We ran r²SCAN+U on CuNi3O4 (space group Cmmm) and found that its elastic shear modulus is 90 GPa and its elastic modulus is 235 GPa.
When Sc4Mo5C9 (space group P-6m2) is calculated with r2SCAN, the elastic shear modulus is 174 GPa and the elastic modulus is 427 GPa.
When IPbTe4Tl3Zr (space group C2/c) is calculated with r²SCAN+rVV10, the elastic shear modulus is 15 GPa and the elastic modulus is 37 GPa.
We ran r2SCAN on YRh2Ga (space group Fm-3m) and found that its elastic shear modulus is 52.8 GPa, its elastic modulus is 142 GPa, its negative ratio of transverse to axial strain is 0.34, its theoretical density is 9.19 g cm⁻³, its bulk modulus −V(∂P/∂V) is 152 GPa and its AU is 0.08.